Simulation summary

Compound, Space group, Case, Method, Remark, Result, lab value
ScCrTaO₆, P4₂nm, -, HSE06, -, magnitude of the largest Cr magnetic moment within atomic spheres 1.74 Bohr magnetons, -
trigonal BaMg₂P₂(0001)/monoclinic MgGeO₃(110) junction, -, -, r2SCAN+rVV10, -, work of separation per unit area 0.820 J/m²; shortest interfacial contact distance 1.97 Å; dipole-induced potential shift at the interface -0.182 eV, -
delta-GaSe, P63mc, -, r2SCAN and r2SCAN+rVV10, -, optical dielectric constant 6.82; vibrational part of the static dielectric constant 2.09; optical refractive index 2.61; birefringence 0.339; reflectance in the transparent region below the gap 0.199; αe 7.74 Å³ per formula unit, "GaSe (hexagonal, P-6m2): size of the birefringence = 0.34 (approximate); GaSe (phase not stated): electronic permittivity = 7 (single crystal, optical dielectric constant), refractive index = 3 (at 514 nm, coarsely rounded value)"
C₁₅H₁₃NO₅S, P1̄, -, r2SCAN+rVV10 shifted to the HSE06 gap, -, computed absorption edge offset above Eg 0.14 eV; direct absorption onset at α = 10 μm⁻¹ 2.92 eV; absorption coefficient at 589 nm from direct transitions 0.00 per μm; theoretical maximum power conversion efficiency of a 0.5 μm thick solar cell from direct absorption 10.7 %, -
Zr₆In₃CAs₂, Cm, -, PBEsol, -, enthalpy of formation -0.7 eV per atom, -
TlAc3O3, C2/m, -, r2SCAN+rVV10, -, mean atomic volume 25 Å³ per atom, -
NaSrHgBi, F-43m, -, HSE06, -, computed electronic band gap 0.6 eV, -
CsAuAl2Br8, R-3, -, r2SCAN+rVV10, -, Bader volume averaged over Cs sites 38.3 Å³; Bader volume averaged over Au sites 23.4 Å³; Bader volume averaged over Al sites 5.4 Å³; Bader volume averaged over Br sites 37.7 Å³, -
Ta₂O₅(112̄) surface, C2, -, r2SCAN, perhaps lowered by a distortion, surface formation energy 0.3 J/m², -
TaTiSi, P6̄2m, -, PBEsol, -, "C33 269.9 GPa; C44 121.8 GPa; Poisson's ratio (Voigt–Reuss–Hill average) 0.279; isotropic aggregate VP 5.917 km s⁻¹; speed of sound (shear waves, polycrystal) 3.277 km s⁻¹; elastic Debye temperature θD 437.0 K", -
CoNi₃Se₂S₂, P4̄2m, superlattice period 2 + 2, MGGAC, -, "near-Fermi-level density of states (DOS, window half-width ≈ 0.4 eV) 0.633 states/eV per atom; spin polarization around the Fermi energy 36.06 %; maximum site-projected spin moment 1.800 Bohr magnetons", -
ZrTi₃C₂Se₂, P3m1, -, r2SCAN, "metallic, and in good metals electrons carry most of the heat", B/G ratio 1.37; P-wave velocity VP 7.35 km s⁻¹; vt 4.47 km s⁻¹; Debye velocity 4.94 km s⁻¹; Debye characteristic temperature 607 K; amorphous limit of the lattice thermal conductivity 1.5 W/(m·K), -